{"formula": "PbGe2SSe2", "sg": "Imm2", "case": "at 6 GPa", "xc": "AK13", "median energy of the optical transitions [eV]": 2.527}
{"formula": "Li₂Ge₂Se₃", "sg": "C2/m, monoclinic", "xc": "PBEsol", "median energy of the optical transitions [eV]": 2.708}